Formula & Space group & Method & Remark & Result \\
\hline
BaNi2Zn3 & Cmcm & PET-OMat-S (machine-learned potential) & - & unit cell volume 440.8 Å³; number of formula units Z 4 \\
intermetallic LaNi3PtIn6 & Amm2 & HSE & - & unit-cell volume 425.4 Å³; number of atoms in the cell 22 \\
calcium palladium nickel phosphide (CaPdNiP2) & I-4m2 & GGA-PBEsol & - & unit cell volume (Z = 2) 151.0 Å³; volume per atom 15.10 Å³ \\
AgIn3Sb2Te2 & P-4m2 & optB86b-vdW & - & unit cell volume 278.6 Å³; number of atoms in the cell 8 \\
molybdenum iridium silicide (Mo2IrSi3) & P4/mmm & r²SCAN & - & cell volume V 81.09 Å³; number of atoms in the cell 6 \\
scandium magnesium germanide (Sc2Mg3Ge) & Pm & GGA-PBEsol & doubtful: it relaxed to a cell whose proportions differ from the given one's by over 8% & cell volume V (Z = 1) 123.2 Å³ \\
tetradymite-type Bi2Te2Se & R-3m & rVV10 & - & conventional cell volume (hexagonal axes) 510.0 Å³; number of formula units Z 3 \\
SnSi3Ge4 & Cm & GGA-PBEsol & - & unit cell volume 369.0 Å³; number of formula units Z 2 \\
lithium calcium magnesium fluoride (Li8Ca3MgF16) & Pmm2 & r²SCAN & - & cell volume V 575.1 Å³; number of formula units Z 2 \\
lutetium titanium oxide (Lu4Ti3O12) & R-3 & r²SCAN & - & unit cell volume (hexagonal axes) 634.6 Å³; number of atoms in the cell 57 \\
CsCl-type strontium sulphide & - & r²SCAN & - & unit cell volume (2 atoms) 48.70 Å³; volume per atom 24.35 Å³ \\
hexagonal rhenium diboride & - & PET-OMat-S (machine-learned potential) & - & cell volume V 55.00 Å³; number of formula units Z 2 \\
hafnium molybdate (HfMo2O8) & P-3m1 & r2SCAN+D3(BJ) & - & volume of the conventional unit cell 174.0 Å³; number of atoms in the cell 11 \\
Ba3Rh3CuIr2Sn6 & F222 & r²SCAN & - & volume of the unit cell (Z = 4) 1463 Å³ \\
calcium vanadium sulfide (CaV2S4) & Pnma & GGA-PBEsol & - & volume of the conventional unit cell (28 atoms) 487.4 Å³ \\
half-Heusler LuPtBi & F-43m & r²SCAN & - & cell volume (Z = 4) 290.3 Å³ \\
CsCl-type RbI & Pm-3m & PET-OMAD-S (machine-learned potential) & - & unit cell volume 82.47 Å³; number of formula units Z 1 \\
calcium manganese oxide (CaMn3O4) & Pm-3m & r2SCAN+U & - & unit cell volume 93.12 Å³; number of formula units Z 1 \\
gadolinium hexaboride (GdB6) & Pm-3m & r2SCAN+D3 & - & volume of the conventional unit cell 68.11 Å³; number of atoms in the cell 7 \\
GaB2P3 & P3m1 & SevenNet-0 (machine-learned potential) & - & volume of the conventional unit cell (6 atoms) 84.86 Å³ \\
potassium sodium rhenium oxide (K3Na2ReO6) & C2/m & r²SCAN & - & cell volume 342.2 Å³; number of atoms in the cell 24 \\
Ga2SeS & P3m1 & PET-OMat-S+D3(BJ) (machine-learned potential) & - & cell volume (8 atoms) 183.4 Å³; volume per atom 22.93 Å³ \\
cesium potassium tin oxide (CsKSn2O3) & C2 & GGA-PBEsol & - & volume of the unit cell 653.3 Å³; number of formula units Z 4 \\
Zn3As2 & P42/nmc & PET-OMat (a learned potential that was trained on PBE), at its own relaxed structure and not DFT's & - & unit cell volume 845.6 Å³; number of formula units Z 8 \\